Simulation summary

As2GaIn3Sb2 in #25; r2SCAN; lowest optical phonon at the zone centre (negative if imaginary) 43.83 cm⁻¹; mean lattice thermal conductivity at 300 K 11.26 W/(m K); mean lattice thermal conductivity at 300 K with a single isotope of each element 11.31 W/(m K)
Rb3Ac2PuS6 in C2/m; r2SCAN+rVV10; electron mass (along b) 17 m_e
Fe substituting for Al, Ga or In at the In0.5Al0.5P/In0.5Ga0.5P(001) interface, 1.55×10¹⁴ per cm²; HSE06; energy relative to the main interface site (in place of Ga, in the interior of In0.5Ga0.5P) 0.00 eV; energy relative to the main interface site (in place of Ga, in the fourth atomic layer of In0.5Ga0.5P) 0.00 eV; energy relative to the main interface site (in place of Ga, in the second atomic layer of In0.5Ga0.5P) 0.00 eV; energy relative to the main interface site (in place of Al, in the interior of In0.5Al0.5P) 0.05 eV
Ba3IrLaO9Ru in #186; r2SCAN; quadrupole coupling size (Ru) 13.9 MHz; highest NQR line (Ru) 4.15 MHz
DyNa2Se4Tm in #10; r2SCAN+rVV10 shifted to the HSE06 gap; refractive index at long wavelengths 2.37; electronic permittivity 5.60; refractive index at 589 nm 2.52; birefringence at long wavelengths 0.132; birefringence at 589 nm 0.179; onset of direct absorption at 1 per μm 3.62 eV
silicon monotelluride (SiTe) in #5; r2SCAN+rVV10; bulk over shear modulus 2.75; longitudinal sound speed 2.73 km/s; transverse sound speed 1.35 km/s; mean sound speed 1.52 km/s; Debye temperature 144 K; minimum lattice thermal conductivity 0.31 W/(m K)
AgBi2Se5SnTl in #160; r2SCAN+rVV10; net moment 0.00 μB/atom
Ge3In5 in #140; r2SCAN; density 6.75 g/cm³; energy above competing phases 176 meV/atom; cohesive energy 2.78 eV/atom; states at Fermi level 0.39 per eV per atom
HfV2 in #98; r2SCAN; mean Bader charge (Hf) 0.93 e; mean Bader charge (V) -0.47 e
SrZn2 in #191; r2SCAN; absorption of a small sphere in water (400 to 700 nm) 43 μm²/μm³; absorption of a small sphere in water (700 to 1350 nm) 5.5 μm²/μm³
vanadium trifluoride (VF3) in #88; r2SCAN+U; effective density of valence states at 300 K 1.6e+20 per cm³; distance to the next valence band of its spin 0.16 eV
Cs4O12RbU3 in #229; r2SCAN; mean Bader basin volume (Cs) 31.0 Å³; mean Bader basin volume (Rb) 22.1 Å³; mean Bader basin volume (U) 14.6 Å³; mean Bader basin volume (O) 15.2 Å³